DFT results

## GdSn3 (Pm-3m)
r²SCAN results
formation energy: -0.4 eV/atom
experiment: formation enthalpy -48.78 kcal/mol (AuCu3 type, 298 K, DTA)

## triclinic C₁₄H₃₂Gd₂O₂₈ (P1̄)
r²SCAN+rVV10 results
elastic constant (C11): 63.3 GPa
elastic constant (C12): 21.0 GPa
elastic constant (C13): 22.5 GPa
elastic constant (C22): 48.0 GPa
elastic constant (C23): 26.2 GPa
elastic constant (C33): 76.4 GPa

## monoclinic YHOSe (P2₁/m)
DD-r²SCANH results
theoretical band gap: 3.8 eV

## rhombohedral ordered Hf₀.₆Ti₀.₄O₂ (R3̄m)
PBEsol+DMFT results
largest lasting moment of a d shell in the paramagnet: 0.000 μB
largest instantaneous moment of a d shell: 1.139 μB

## ScWCu2C (P1)
r²SCAN results
density: 9.21 g/cm³
energy above competing phases: 127 meV/atom
cohesive energy: 5.66 eV/atom
states at Fermi level: 0.46 per eV per atom

## rhombohedral LaMgAu₄Al₂ (R3̄m)
r²SCAN results
states at the Fermi level per eV per atom of its element (La 5d): 0.90
states at the Fermi level per eV per atom of its element (La 4f): 0.085
states at the Fermi level per eV per atom of its element (Au 5d): 0.087
states at the Fermi level per eV per atom of its element (Al 3p): 0.53

## orthorhombic K₂NaInAs₂ (Ibam)
HSE06 + spin-orbit coupling results
undoped Seebeck coefficient (a, 900 K): -569 μV/K
undoped Seebeck coefficient (b, 900 K): -796 μV/K
undoped Seebeck coefficient (c, 900 K): -621 μV/K

## cubic RbEuIrH₆ (F4̄3m)
r²SCAN results
gap slope with pressure: -72.6 meV/GPa
theoretical gap slope with log volume: 2.65 eV
theoretical least direct gap slope with log volume: 2.63 eV
log moment slope with log volume: 0.01
hydrostatic bulk modulus: 36.5 GPa

## rhombohedral Pt₃TeSe₅ (R3), atomically thin sheet, 1L
HSE06+BSE results
binding energy of the lowest direct exciton: 0.512 eV
energy of the lowest bright exciton: 1.539 eV

## monoclinic Cs₃CeU₂S₆ (C2/m)
r²SCAN+rVV10 results
largest spin moment within a sphere: 2.56 μB

## monoclinic MgCo₃P₂ (C2/m)
r²SCAN results
nearest neighbours (Co–P): 2.12 Å
nearest neighbours (Mg–P): 2.70 Å

## monoclinic La₂AuP₂O (C2/m)
r²SCAN results
field gradient Vzz (O): 0.40 ×10²¹ V/m²
field gradient's asymmetry (O): 0.45
quadrupole coupling size (O): 0.251 MHz
highest NQR line (O): 0.072 MHz